Calculations on cubic trinickel tetrasulfide in Fd-3m, #227 with r²SCAN0 yield a volume of the conventional unit cell of 909.4 Å³ and a number of formula units Z of 8. Calculations on tetragonal ZrCoBC in P4/nmm, #129 with SevenNet-0 (machine-learned potential) yield a volume of the conventional unit cell (Z = 2) of 86.54 Å³. With PET-OMat-S (machine-learned potential), we obtain for monoclinic Ga2AlSb3 (gallium aluminum antimonide) in Cm, #8 a volume of the conventional unit cell (Z = 4) of 722.2 Å³. With EAM (force field), we obtain for tetragonal Au5Al intermetallic in P4/mmm, #123 a volume of the conventional unit cell of 104.0 Å³, a number of formula units Z of 1 and a volume per atom of 17.33 Å³. Calculations on rhombohedral CsNa2LaBr6 (cesium sodium lanthanum bromide) in R3, #146 with PET-OMat-S (machine-learned potential) yield a volume of the conventional unit cell (hexagonal axes) of 1143 Å³, a number of atoms in the cell of 30 and a volume per atom of 38.09 Å³. Calculations on monoclinic Na2MgGeO4 in C2/m, #12 with PBEsol yield a volume of the conventional unit cell (16 atoms) of 164.7 Å³ and a volume per atom of 10.29 Å³. Calculations on Nb3Tc4In2 in I4/mmm with PBEsol yield a volume of the conventional unit cell of 301.5 Å³ and a number of atoms in the cell of 18. Calculations on triclinic CuAgAl2C2O2Cl8 in P1, #1 with rVV10 yield a volume of the conventional unit cell of 376.3 Å³, a number of formula units Z of 1 and a volume per atom of 23.52 Å³. Calculations on cubic NaBaBiWO6 in F-43m, #216 with HSE06 yield a volume of the conventional unit cell (Z = 4) of 603.0 Å³. With MN15, we obtain for monoclinic Ag2ZnTiS3Te in Cm, #8 a volume of the conventional unit cell of 374.0 Å³ and a number of formula units Z of 2. With HSE06, we obtain for Sc2MnNi in P4/mmm (remark: doubtful) a volume of the conventional unit cell (4 atoms) of 73.59 Å³. Calculations on tetragonal caesium oxide in P42/mnm, #136 with r²SCAN+rVV10 yield a volume of the conventional unit cell of 202.1 Å³, a number of formula units Z of 2 and a volume per atom of 33.68 Å³. Calculations on orthorhombic ferric vanadate in Cmmm, #65 with PBEsol (remark: doubtful) yield a volume of the conventional unit cell of 109.5 Å³, a number of atoms in the cell of 12 and a volume per atom of 9.127 Å³. With r2SCAN, we obtain for wolframite-type scandium niobate a volume of the conventional unit cell of 139.6 Å³, a number of formula units Z of 2 and a volume per atom of 11.64 Å³. Calculations on monoclinic MoReTe4 (molybdenum rhenium telluride) in Cm, #8 with optB88-vdW (remark: doubtful: it relaxed to a cell whose proportions differ from the given one's by over 8%) yield a volume of the conventional unit cell of 328.9 Å³ and a number of formula units Z of 2. Calculations on cubic IrPtSi (iridium platinum silicide) in F-43m, #216 with r2SCAN yield a volume of the conventional unit cell (Z = 4) of 179.2 Å³. Calculations on hexagonal KNbS2 (potassium niobium sulfide) in P-6m2, #187 with LDA yield a volume of the conventional unit cell (4 atoms) of 75.43 Å³. With PBE, we obtain for B2 CoFe in Pm-3m a volume of the conventional unit cell of 23.15 Å³ and a number of atoms in the cell of 2. Calculations on monoclinic Ba3ScBi3 intermetallic in P21/c, #14 with r²SCAN+rVV10 yield a volume of the conventional unit cell of 1184 Å³ and a number of atoms in the cell of 28. Calculations on monoclinic Rb4BeAsP in Cm, #8 with PET-MAD-S 1.6 (machine-learned potential) yield a volume of the conventional unit cell of 1553 Å³, a number of atoms in the cell of 42 and a volume per atom of 36.98 Å³. Calculations on gamma′-Ni3Al in Pm-3m with r2SCAN yield a volume of the conventional unit cell of 43.84 Å³ and a number of formula units Z of 1. Calculations on cubic Pb2ZrTaO6 (lead zirconium tantalum oxide) in Fm-3m, #225 with SevenNet-l3i5 (machine-learned potential) yield a volume of the conventional unit cell (Z = 4) of 572.5 Å³. Calculations on tetragonal LaPdAl5 intermetallic in P4/mmm, #123 with PET-OMat-S (machine-learned potential) yield a volume of the conventional unit cell (7 atoms) of 138.5 Å³. Calculations on In4S4TeSe in Imm2 with r2SCAN yield a volume of the conventional unit cell of 634.9 Å³ and a number of formula units Z of 2.